Simulation summary

Compound; Symmetry; Case; Functional; Phonon-limited resistivity at 300 K along the best direction in r2SCAN, with any correction for spin-orbit coupling [μΩ cm]; Ratio of the highest to the lowest resistivity by direction in r2SCAN, with any correction for spin-orbit coupling; Phonon-limited resistivity at 77 K by Ziman's formula in r2SCAN, with any correction for spin-orbit coupling [μΩ cm]; Rise of the phonon-limited resistivity with temperature at 300 K in r2SCAN, with any correction for spin-orbit coupling [% per K]; Drude lifetime of the electrons at 300 K [fs]; Plasma energy in r2SCAN [eV]
Ti4AlSiN2; Pmmn; spin-orbit: if heavy; r²SCAN; 12.95; 3.45; 1.13; 0.450; 17.6; 4.01